| Compound | Space group | Case | Method | Remark | Result |
|---|---|---|---|---|---|
| Mg2B2O5 | P-1 | holes | r2SCAN + SOC | The holes are so heavy that they may hop rather than move in bands, which the calculation assumes | S (600 K, doping 1e+18 cm⁻³) 792 μV K⁻¹; S (600 K, doping 1e+19 cm⁻³) 594 μV K⁻¹; S (600 K, doping 1e+20 cm⁻³) 395 μV K⁻¹; S (600 K, doping 1e+21 cm⁻³) 195 μV K⁻¹ |
| HfMg6S8 | No. 225 | positive charge carriers (holes) | r2SCAN + SOC | - | S (600 K, doping 1e+18 cm⁻³) 720 μV K⁻¹; S (600 K, doping 1e+19 cm⁻³) 522 μV K⁻¹; S (600 K, doping 1e+20 cm⁻³) 326 μV K⁻¹; S (600 K, doping 1e+21 cm⁻³) 149 μV K⁻¹ |
| alpha-dimagnesium tricarbide | - | conduction electrons | r2SCAN + SOC | - | S (600 K, doping 1e+18 cm⁻³) -580 μV K⁻¹; S (600 K, doping 1e+19 cm⁻³) -383 μV K⁻¹; S (600 K, doping 1e+20 cm⁻³) -194 μV K⁻¹; S (600 K, doping 1e+21 cm⁻³) -60 μV K⁻¹ |
| InMo3Se3 | No. 176 | conduction electrons | r2SCAN + SOC | The undoped crystal's own electrons and holes change the coefficient by 10 μV/K or more up to 10²⁰ per cm³ at 300 K, up to 10²⁰ at 600 K and up to 10²¹ at 900 K, and the second set's often at heavier doping and lower temperature too. Those values, of which some even have their sign reversed, hang on the overlap, and on giving electrons and holes the same relaxation time. r2SCAN can close a real gap. HSE06 gives these bands no gap | S (600 K, doping 1e+19 cm⁻³) 1 μV K⁻¹; S (600 K, doping 1e+21 cm⁻³) -17 μV K⁻¹ |
| PbS3Zr | No. 62 | conduction electrons | r2SCAN + SOC | - | S (600 K, doping 1e+18 cm⁻³) -695 μV K⁻¹; S (600 K, doping 1e+19 cm⁻³) -497 μV K⁻¹; S (600 K, doping 1e+20 cm⁻³) -300 μV K⁻¹; S (600 K, doping 1e+21 cm⁻³) -111 μV K⁻¹ |
| monoclinic lanthanum orthotantalate | - | conduction electrons | HSE06 + SOC | - | S (600 K, doping 1e+18 cm⁻³) -727 μV K⁻¹; S (600 K, doping 1e+19 cm⁻³) -528 μV K⁻¹; S (600 K, doping 1e+20 cm⁻³) -331 μV K⁻¹; S (600 K, doping 1e+21 cm⁻³) -139 μV K⁻¹ |
| Ba2N2O11Ti6 | No. 8 | conduction electrons | r2SCAN + SOC | - | S (600 K, doping 1e+18 cm⁻³) -734 μV K⁻¹; S (600 K, doping 1e+19 cm⁻³) -535 μV K⁻¹; S (600 K, doping 1e+20 cm⁻³) -338 μV K⁻¹; S (600 K, doping 1e+21 cm⁻³) -147 μV K⁻¹ |
| K2C2O4·H2O | No. 15 | positive charge carriers (holes) | r2SCAN + SOC | The holes are so heavy that they may hop rather than move in bands, which the calculation assumes | S (600 K, doping 1e+18 cm⁻³) 831 μV K⁻¹; S (600 K, doping 1e+19 cm⁻³) 632 μV K⁻¹; S (600 K, doping 1e+20 cm⁻³) 434 μV K⁻¹; S (600 K, doping 1e+21 cm⁻³) 236 μV K⁻¹ |